1. Sr-Rh-Zn-Sn compound SrRhZnSn2 [P4/nmm, No. 129]: r²SCAN reflectivity (450 nm) 45 %, reflectivity (550 nm) 59 %, reflectivity (633 nm) 59 %, reflectivity (650 nm) 58 %
2. La8Au2Ga [C2/m]: r²SCAN reflectivity (450 nm) 64 %, reflectivity (550 nm) 67 %, reflectivity (633 nm) 66 %, reflectivity (650 nm) 66 %
3. La2PTe [R-3m, No. 166]: r2SCAN+rVV10 reflectivity (450 nm) 27 %, reflectivity (550 nm) 27 %, reflectivity (633 nm) 20 %, reflectivity (650 nm) 18 %
4. Co-Ir-Zn-Al compound CoIrZnAl [F-43m, No. 216]: r²SCAN reflectivity (450 nm) 51 %, reflectivity (550 nm) 63 %, reflectivity (633 nm) 63 %, reflectivity (650 nm) 63 %
5. Ta-Cu-Ga compound TaCuGa [I4/mmm, No. 139]: r²SCAN reflectivity (450 nm) 45 %, reflectivity (550 nm) 47 %, reflectivity (633 nm) 48 %, reflectivity (650 nm) 47 %
6. Hf-Zr-Ti-Zn compound HfZrTiZn [P4mm, No. 99]: r²SCAN reflectivity (450 nm) 45 %, reflectivity (550 nm) 55 %, reflectivity (633 nm) 63 %, reflectivity (650 nm) 65 %
7. Ta-Nb-Ru compound TaNb6Ru [I4/mmm, No. 139]: r²SCAN reflectivity (450 nm) 60 %, reflectivity (550 nm) 64 %, reflectivity (633 nm) 64 %, reflectivity (650 nm) 64 %
8. Sc2NiZn [P4/mmm]: r²SCAN reflectivity (450 nm) 43 %, reflectivity (550 nm) 41 %, reflectivity (633 nm) 43 %, reflectivity (650 nm) 42 %
9. Mg-Zn-Al compound Mg2ZnAl3 [Cm, No. 8]: r²SCAN reflectivity (450 nm) 79 %, reflectivity (550 nm) 76 %, reflectivity (633 nm) 71 %, reflectivity (650 nm) 70 %
10. Sr-Sc-Pt compound SrSc2Pt2 [I4/mmm, No. 139]: r²SCAN reflectivity (450 nm) 35 %, reflectivity (550 nm) 51 %, reflectivity (633 nm) 55 %, reflectivity (650 nm) 54 %
11. Pd-Au-Ga compound Pd2Au5Ga [Pbam, No. 55]: r²SCAN reflectivity (450 nm) 51 %, reflectivity (550 nm) 57 %, reflectivity (633 nm) 62 %, reflectivity (650 nm) 64 %
12. yttrium scandium hafnium phosphide (YSc2HfP4) [P2/m, No. 10]: r²SCAN reflectivity (450 nm) 40 %, reflectivity (550 nm) 39 %, reflectivity (633 nm) 35 %, reflectivity (650 nm) 35 %
13. Mg-Hf-Ir compound MgHf5Ir6 [Immm, No. 71]: r²SCAN reflectivity (450 nm) 44 %, reflectivity (550 nm) 45 %, reflectivity (633 nm) 54 %, reflectivity (650 nm) 56 %
14. Ca2ZnAl6 [C2/m]: r²SCAN reflectivity (450 nm) 69 %, reflectivity (550 nm) 68 %, reflectivity (633 nm) 69 %, reflectivity (650 nm) 68 %
15. Hf2Ru3Ir3 [Pmmm]: r²SCAN reflectivity (450 nm) 48 %, reflectivity (550 nm) 61 %, reflectivity (633 nm) 66 %, reflectivity (650 nm) 67 %
16. scandium nitride (Sc6N5) [C2/m, No. 12]: r²SCAN reflectivity (450 nm) 23 %, reflectivity (550 nm) 21 %, reflectivity (633 nm) 23 %, reflectivity (650 nm) 24 %